Computed values

At the r2SCAN level, CuSbTe (P213) shows a Bader partial charge averaged over Cu sites of 0.08 e, a Bader partial charge averaged over Sb sites of 0.24 e and a Bader partial charge averaged over Te sites of -0.32 e.